DFT results

According to EAM (force field), NiAgPb4 in P4/mmm has a cell volume of 165.1 Å³ and a number of atoms in the cell of 6.
According to MACE-MPA-0 (machine-learned potential), Na2PbO2 in C2/c has a unit-cell volume of 408.9 Å³ and a number of atoms in the cell of 20.
At the MEAM (force field) level, rock-salt titanium monocarbide shows a cell volume V (8 atoms) of 86.35 Å³ and a volume per atom of 10.79 Å³.
According to SevenNet-0 (machine-learned potential), Co$_7$RuTa$_4$ in P2/m, no. 10 has a cell volume V (12 atoms) of 156.6 Å³.
According to SCAN, Pb2MoWO8 in I-4 has a unit cell volume of 351.6 Å³ and a number of formula units Z of 2.
At the r²SCAN level, Ti3ON3 in I-43m shows a cell volume V (Z = 8) of 596.4 Å³ and a volume per atom of 10.65 Å³.
At the rMS-RPBEl level, CrVB in Ima2, no. 46 shows a volume of the conventional unit cell of 118.6 Å³ and a number of formula units Z of 4.
At the r²SCAN level, half-Heusler PtHfGe shows a volume of the conventional unit cell of 231.1 Å³, a number of atoms in the cell of 12 and a volume per atom of 19.26 Å³.